TiV3In2Si2 (titanium vanadium indium silicide) (P3m1) / r2SCAN / V/N 17.3 Å3/atom
intermetallic PdPtAuSn (I-4m2) / r2SCAN / V/N 16.9 Å3/atom
V3W2B4C3 (P-6m2) / r2SCAN / V/N 8.8 Å3/atom
KAlTe2 (I-42d) / HSE06+D3 / V/N 33.2 Å3/atom